First-principles data

* Be2Ge2AsP3 [#5], interstitial Cd atom (Cd_{i}): the study of a defect in DD-RSH-CAM (with r²SCAN's lattice and size correction) defect's donor level by DD-RSH-CAM, below the conduction-band bottom 0.97 eV, defect's deepest level by DD-RSH-CAM, from the nearer band edge 0.58 eV